Calculations on Ni₃C (nickel carbide) in R-3c, #167 with r2SCAN meta-GGA yield a unit cell volume (hexagonal axes, 24 atoms) of 230.0 Å³.
With DFT-LDA, we obtain for CoRhBi₃ in Cmmm, #65 a unit cell volume of 438.8 Å³ and a number of atoms in the cell of 20.
Calculations on Co₃Ge₂S₂ in R-3m, #166 with DFT (PBEsol) yield a unit cell volume (hexagonal axes, 21 atoms) of 277.9 Å³.
With MACE-MPA-0 (machine-learned potential), we obtain for Au₃AgZn₄ in R-3m, #166 a unit-cell volume (hexagonal axes, 24 atoms) of 387.3 Å³.
With r2SCAN+rVV10, we obtain for Ni₃In₂Bi₅ in P-3m1, #164 a unit cell volume of 1924 Å³ and a number of atoms in the cell of 80.
Calculations on ZrSnSe₄ in P2/m, #10 with rVV10 yield a cell volume (Z = 1) of 161.0 Å³.
With MACE-MPA-0 (machine-learned potential), we obtain for Ni₂AlP in P2₁/c, #14 a unit-cell volume (Z = 4) of 200.4 Å³.
Calculations on AlZr5C6 in C2/m with r2SCAN meta-GGA yield a cell volume V of 304.3 Å³, a number of formula units Z of 2 and a volume per atom of 12.68 Å³.
With DFT (PBEsol), we obtain for MoNb2TaC4 in Pmm2 a unit-cell volume of 86.22 Å³ and a number of atoms in the cell of 8.
With DFT (PBEsol), we obtain for Li2Fe2PSb in P4mm a cell volume V of 89.97 Å³, a number of atoms in the cell of 6 and a volume per atom of 15.00 Å³.
With DFT (PBEsol), we obtain for TiGeO4 in Pmn21 a volume of the unit cell (Z = 2) of 118.8 Å³.
Calculations on calcite-type AlBO3 in R-3c with DFT (PBE) yield a conventional cell volume (hexagonal axes) of 244.5 Å³ and a number of formula units Z of 6.
With PBE+U, we obtain for Mg₂MnP₂O₈ in P2₁/c, #14 a conventional cell volume of 341.9 Å³ and a number of atoms in the cell of 26.
Calculations on Mn4Fe8GeSi3 in R-3m with r2SCAN meta-GGA yield a unit cell volume (hexagonal axes) of 526.6 Å³, a number of formula units Z of 3 and a volume per atom of 10.97 Å³.
Calculations on Al₂Zr₃O₆(BO₃)₂ in R-3, #148 with r2SCAN meta-GGA yield a unit-cell volume (hexagonal axes, Z = 3) of 595.1 Å³ and a volume per atom of 10.44 Å³.
Calculations on GeZrSi2O8 in I-4 with DFT (PBE) yield a volume of the conventional unit cell (24 atoms) of 235.1 Å³.
With DFT (PBEsol), we obtain for Ti₄W in I4/m, #87 a unit-cell volume (Z = 2) of 163.4 Å³.
Calculations on Sn₂ScTaO₆ in P4/mmm, #123 with PET-OMat-S (machine-learned potential) yield a volume of the unit cell of 135.8 Å³ and a number of formula units Z of 1.
Calculations on BaAuSb in P6₃/mmc, #194 with optB86b-vdW yield a cell volume V (Z = 2) of 183.5 Å³ and a volume per atom of 30.59 Å³.
Calculations on Ba4SrPt in Cmcm with r2SCAN meta-GGA yield a unit cell volume (24 atoms) of 1316 Å³.
With r2SCAN meta-GGA, we obtain for Hf₆ON in R-3, #148 a unit cell volume (hexagonal axes) of 414.0 Å³, a number of formula units Z of 3 and a volume per atom of 17.25 Å³.
Calculations on SrMnCl₄ in P2₁/c, #14 with r2SCAN+U yield a unit cell volume of 327.8 Å³ and a number of atoms in the cell of 12.
With r2SCAN meta-GGA, we obtain for LaReN3 in R-3c a volume of the unit cell (hexagonal axes) of 367.2 Å³ and a number of atoms in the cell of 30.
With DFT (PBEsol), we obtain for Cd₂CrAl₃O₈ in R-3m, #166 a unit cell volume (hexagonal axes) of 450.2 Å³, a number of formula units Z of 3 and a volume per atom of 10.72 Å³.